Simulation summary

Calculations on BaPdSiGe2 (space group I4mm) with DFT (LDA) yield a density of states N(E) averaged over approximately E_F ± 0.2 eV of 0.390 states/eV per atom.
With v2-sregTM, we obtain for Ba2RhNi2 (space group R-3m) a density of states N(E) averaged over approximately E_F ± 0.2 eV of 0.782 states/eV per atom.